Q: What does rVV10 give for carbon dioxide phase I?
A: The cell volume V is 166.9 Å³, the number of atoms in the cell is 12 and the volume per atom is 13.91 Å³.

Task: estimate the r2SCAN result for Sr2PoO (R-3m).
Answer: cell volume V (hexagonal axes) 324.6 Å³, number of atoms in the cell 12 and volume per atom 27.05 Å³

Q: What does MACE-MPA-0 (machine-learned potential) give for monoclinic MoCrCN (Cm)?
A: The cell volume V (Z = 2) is 75.08 Å³ and the volume per atom is 9.385 Å³.

Task: estimate the PBE result for trigonal AlIn<sub>2</sub>Sb<sub>3</sub> (P3m1).
Answer: cell volume V (Z = 2) 412.0 Å³ and volume per atom 34.34 Å³

Q: What does LDA give for chalcopyrite silver gallium telluride?
A: The cell volume V (Z = 4) is 464.1 Å³.

Q: What does r2SCAN+U give for triclinic Fe<sub>2</sub>NiSiO<sub>6</sub> (P-1)?
A: The cell volume V (20 atoms) is 209.8 Å³.

Task: estimate the r2SCAN+rVV10 result for hexagonal ScRbI<sub>3</sub> (P6<sub>3</sub>/mmc).
Answer: cell volume V (10 atoms) 383.2 Å³ and volume per atom 38.32 Å³

Task: estimate the PBEsol result for tetragonal Mn<sub>2</sub>GeSn (P4/mmm) (remark: not the ground state).
Answer: cell volume V 56.90 Å³ and number of atoms in the cell 4